Simulation summary

DFT-r2SCAN gives K2NpO4(O2) [C2/m] a volume of 18.9 Å³ per atom.
DFT-HSE06 predicts that a F self-interstitial in SrSb2F12 [No. 2] has a transition level above valence band (+1/0) of 2.06 eV, a transition level below conduction band (+1/0) of 5.18 eV, a transition level above valence band (0/-1) of 2.67 eV and a transition level below conduction band (0/-1) of 4.57 eV.
r2SCAN+rVV10 predicts that a tetragonal Ni2B(211)/tetragonal Nb5Te4(110) junction has a work of separation of 1.95 J/m², a shortest distance across of 2.25 Å and a contact potential of 1.28 eV.
DFT-r2SCAN predicts that PtIr2Sc4 [No. 166] has a mean Bader charge (Sc) of 1.57 e, a mean Bader charge (Ir) of -2.34 e and a mean Bader charge (Pt) of -1.61 e.
DFT-r2SCAN predicts that FeGe4P4 [No. 1] (remark: signs depend on the cell's orientation) has a Pockels coefficient (r22) of 2.47 pm/V, a Pockels coefficient (r11) of 1.46 pm/V, a Pockels coefficient (r33) of 1.03 pm/V, a Pockels coefficient (r12) of 1.01 pm/V, a Pockels coefficient (r32) of 0.91 pm/V and a Pockels coefficient (r61) of 0.82 pm/V.
r2SCAN+rVV10 gives the La(001)/CeO2(111) (fluorite structure) interface a spacing of 1.21 Å.
MACE-MPA-0 (machine-learned potential) gives a neutral Cu antisite on the Zn site in Zn2Cu2Mg3P4 [No. 164] (33-atom supercell, elemental reference states) a formation energy of -0.13 eV.
DFT-r2SCAN predicts that a neutral Ir monovacancy in InIrY4 [No. 216] (Ir-rich) has a formation energy of 2.74 eV.
vdW-DF-cx gives the (10-10) surface plane of GaCuMn [No. 189] (8.1 Å thick) a computed band gap of 0.00 eV.
r2SCAN+U predicts that ZrFe2Ba3O8 [No. 164] has a net magnetic moment of 0.00 μB per atom.
DD-r2SCANH with spin-orbit coupling gives Mg6Ge2Si [No. 71] an excess of the least direct gap over the band gap by DD-r2SCANH of 0.31 eV.
r2SCAN+rVV10 shifted to the HSE06 gap gives Cs3PaS8 [I-42m] a refractive index at 589 nm (across c) of 2.18 and a refractive index at 589 nm (along c) of 2.32.